DFT results

Crystal  Symmetry  Method  Remark  Result
CrIr2  Cmcm  DFT (r2SCAN)  -  cell volume V 656.2 Å³; number of atoms in the cell 48
In2GaAlSb4  Pmm2  MACE-MPA-0 (machine-learned potential)  -  cell volume V (8 atoms) 262.7 Å³
HfWAu8  Cmmm  DFT (r2SCAN)  -  cell volume V (20 atoms) 351.4 Å³; volume per atom 17.57 Å³
TlGaPAs  Pmm2  DFT (PBE)  -  cell volume V 103.9 Å³; number of atoms in the cell 4
Mo3SiGe5  C2  DFT (r2SCAN)  -  cell volume V 265.6 Å³; number of atoms in the cell 18
ThVN3  Pm-3m  DFT (r2SCAN)  -  cell volume V (Z = 1) 56.95 Å³
ZrW2O8  P-3m1  r2SCAN+D3(BJ)  doubtful: it relaxed to a cell whose proportions differ from the given one's by over 8%  cell volume V (Z = 1) 174.7 Å³
YAuSn2S4  P2/m  SevenNet-l3i5 (machine-learned potential)  -  cell volume V (8 atoms) 186.3 Å³
Li2B  R-3m  DFT (r2SCAN)  -  cell volume V (hexagonal axes) 262.7 Å³; number of atoms in the cell 18; volume per atom 14.59 Å³
Cd2Zn2Se3Te  P3m1  PET-MAD-S 1.6 (machine-learned potential)  -  cell volume V 217.3 Å³; number of formula units Z 1
Ga4Sb2AsP  P-42m  DFT (PBE)  -  cell volume V 208.2 Å³; number of atoms in the cell 8
KAg2PS4  I-42m  r2SCAN+D4  -  cell volume V (Z = 2) 355.5 Å³; volume per atom 22.22 Å³
BaSn3S4  Pm  HSE06+D3  -  cell volume V 200.1 Å³; number of formula units Z 1; volume per atom 25.01 Å³
zinc blende BeTe  -  PET-OMat-S (machine-learned potential)  -  cell volume V 182.0 Å³; number of formula units Z 4; volume per atom 22.75 Å³
NiGe  P213  AM05  -  cell volume V 100.5 Å³; number of formula units Z 4
Rb3AgBr2  I4/mmm  MACE-MPA-0 (machine-learned potential)  -  cell volume V 530.8 Å³; number of atoms in the cell 12
Pb4SO3  P-43m  MS-B86bl  -  cell volume V 202.0 Å³; number of formula units Z 1
SrLa3Mn4O12  Im-3m  r2SCAN+U  -  cell volume V (Z = 2) 468.8 Å³
Ac2CuGaO6  P4/mmm  DFT (r2SCAN)  -  cell volume V (Z = 1) 121.4 Å³
PbSn  P4/mmm  DFT (PBEsol)  -  cell volume V 60.31 Å³; number of formula units Z 1
Pb2Ti3SnW3O18  P-1  DFT (r2SCAN)  -  cell volume V 669.6 Å³; number of formula units Z 2; volume per atom 12.40 Å³
InScCu2  Immm  hybrid DFT (HSE06)  -  cell volume V (Z = 2) 131.5 Å³; volume per atom 16.44 Å³
AuAg3  R-3m  PET-OMat-S (machine-learned potential)  -  cell volume V (hexagonal axes, Z = 3) 214.1 Å³
La3NbO7  Cmcm  hybrid DFT (HSE06)  -  cell volume V 654.0 Å³; number of formula units Z 4
NaLiSO4  P1  DFT (r2SCAN)  -  cell volume V (7 atoms) 84.28 Å³
ScTi2N  Cmmm  DFT (r2SCAN)  -  cell volume V (8 atoms) 121.0 Å³
CS2  P42/mnm  PET-MAD-S 1.6+D3(BJ) (machine-learned potential)  doubtful: it relaxed to a cell whose proportions differ from the given one's by over 8%  cell volume V 158.8 Å³; number of formula units Z 2
PbVN2F2  Pm  PET-OMat-S (machine-learned potential)  -  cell volume V (6 atoms) 92.25 Å³; volume per atom 15.38 Å³
Ba4Na4SeS3F4  I4mm  DFT (PBEsol)  -  cell volume V 714.6 Å³; number of atoms in the cell 32
CsNiCuAs2  P4/nmm  DFT (r2SCAN)  -  cell volume V (10 atoms) 235.1 Å³; volume per atom 23.51 Å³
Hf2BeAs2  P63/mmc  DFT (r2SCAN)  -  cell volume V (Z = 2) 166.7 Å³
SrTiSi2O7  Cmcm  rigid-ion Morse (force field)  -  cell volume V 542.2 Å³; number of atoms in the cell 44; volume per atom 12.32 Å³